Computed values

## K2MnI5 (space group I4mm)
r²SCAN+U+rVV10 results
sizes of spin moments (with spin-orbit coupling, Mn): 4.29 μB
net spin moment (with spin-orbit coupling): 4.05 μB per formula unit